First-principles data

Crystal, Symmetry, Functional, Result
Ga8Pt6Zn, R-3, DFT-r2SCAN, unscreened free-carrier plasma energy ħω_p 5.42 eV; lowest bare plasma energy over all polarisations 4.45 eV; lowest bulk plasmon energy 14.51 eV; solar absorptance at zero transmittance 43 %; daylight transmission at 10 nm thickness 25 %; hyperbolic spectral bandwidth Δ(ħω) 0.00 eV
Dy2Ni3Si5, Ibam, DFT-r2SCAN, unscreened free-carrier plasma energy ħω_p 3.37 eV; lowest bare plasma energy over all polarisations 2.68 eV; lowest bulk plasmon energy 18.12 eV; solar absorptance at zero transmittance 45 %; daylight transmission at 10 nm thickness 25 %; hyperbolic spectral bandwidth Δ(ħω) 0.00 eV
AgNiZn6, P4/mmm, DFT-r2SCAN, unscreened free-carrier plasma energy ħω_p 7.60 eV; lowest bare plasma energy over all polarisations 6.62 eV; lowest bulk plasmon energy 12.28 eV; localised surface plasmon Q factor (−ε1/ε2) for 633 nm light 0.57; solar absorptance at zero transmittance 25 %; daylight transmission at 10 nm thickness 20 %
Mg2Pd2Zn3, C2/m, DFT-r2SCAN, unscreened free-carrier plasma energy ħω_p 7.23 eV; lowest bare plasma energy over all polarisations 6.52 eV; lowest bulk plasmon energy 11.43 eV; localised surface plasmon Q factor (−ε1/ε2) for 633 nm light 1.9; solar absorptance at zero transmittance 21 %; daylight transmission at 10 nm thickness 39 %
InMg2, Pnma, DFT-r2SCAN, unscreened free-carrier plasma energy ħω_p 6.62 eV; lowest bare plasma energy over all polarisations 6.39 eV; lowest bulk plasmon energy 11.41 eV; localised surface plasmon Q factor (−ε1/ε2) for 633 nm light 1.9; solar absorptance at zero transmittance 15 %; daylight transmission at 10 nm thickness 17 %
PdSnY, P-62m, DFT-r2SCAN, unscreened free-carrier plasma energy ħω_p 3.47 eV; lowest bare plasma energy over all polarisations 2.85 eV; lowest bulk plasmon energy 13.90 eV; solar absorptance at zero transmittance 51 %; daylight transmission at 10 nm thickness 34 %; hyperbolic spectral bandwidth Δ(ħω) 0.00 eV
CrMnNb2, P4/mmm, DFT-r2SCAN, unscreened free-carrier plasma energy ħω_p 5.81 eV; lowest bare plasma energy over all polarisations 5.63 eV; lowest bulk plasmon energy 11.13 eV; solar absorptance at zero transmittance 40 %; daylight transmission at 10 nm thickness 12 %; hyperbolic spectral bandwidth Δ(ħω) 0.00 eV
La2ScPt4Ga3, P-4m2, DFT-r2SCAN, unscreened free-carrier plasma energy ħω_p 3.48 eV; lowest bare plasma energy over all polarisations 2.28 eV; lowest bulk plasmon energy 13.01 eV; localised surface plasmon Q factor (−ε1/ε2) for 633 nm light 0.10; solar absorptance at zero transmittance 44 %; daylight transmission at 10 nm thickness 33 %